Calculated properties

When boron nitride (space group F-43m) (+1% biaxial strain in the (110) plane) is calculated with PET-OMat-S (machine-learned potential), the energy relative to the unstrained cell is 3.511 meV/atom and the mean in-plane stress, positive in tension is 9.326 GPa.